Calculated properties

Calculations on a (10$\bar{1}$1)-oriented CaMg$_{6}$Zn$_{6}$ surface (space group P6/mmm) (8.4-Å-thick slab) with GAM yield a workfunction of 3.69 eV.
Calculations on a (100) surface slab of CaMg$_{2}$Cu$_{4}$ (thickness t ≈ 13 Å (ordered-cell indices), Ag substitution at the outermost Cu sites) with r2SCAN meta-GGA yield a workfunction of 3.88 eV.
Calculations on a (114)-oriented CaInTe$_{2}$ surface (space group P4/mmm) with r²SCAN+rVV10 yield a workfunction of 4.13 eV.
Calculations on a (100)-oriented Zr$_{3}$TiN$_{4}$ surface (space group Pm$\bar{3}$m) (ZrTiN$_{2}$ termination above Zr$_{2}$N$_{2}$) with r2SCAN meta-GGA yield a workfunction of 2.38 eV.
Calculations on a (211)-oriented CoB surface (space group Pnma) (NSP calculation) with r2SCAN meta-GGA yield a workfunction of 5.09 eV.
Calculations on the (100) surface of BaIrSi3 (space group I4mm) with r2SCAN meta-GGA yield a workfunction of 3.41 eV.
With AM05, we obtain for a (110)-oriented MnPt$_{3}$Cu surface (space group Cmcm) (7.6-Å-thick slab) (remark: not the ground state) a workfunction of 4.79 eV.
Calculations on the (010) surface of V9InSn2 (space group Cmcm) with r2SCAN meta-GGA yield a workfunction of 4.70 eV.
Calculations on the (0001) surface of MnNi3Al2 (space group P-3m1) (ending in Al over Ni) with r2SCAN meta-GGA yield a workfunction of 3.99 eV.
Calculations on the (10-11) surface of Ta7V6 (space group R-3m) (4.3 Å film) with r2SCAN meta-GGA yield a workfunction of 4.09 eV.
Calculations on a (01$\bar{1}$)-oriented Ta$_{3}$S$_{5}$ surface (space group P1) (half a plane of Ta termination above 5 S) with r2SCAN meta-GGA yield a workfunction of 4.60 eV.
With HSE06 hybrid DFT, we obtain for a (100)-oriented LaNi$_{2}$SnP surface (space group P4/nmm) (8.5-Å-thick slab) a workfunction of 3.91 eV.